Calculated properties

In experiments on ZrC (Fm-3m), the zone-centre TO phonon is 13 THz, or 434 cm⁻¹ (zone-centre optical mode, TO and LO not distinguished). When cubic zirconium carbide is calculated with r2SCAN (remark: without LO-TO splitting), the highest zone-center phonon is 405 cm-1.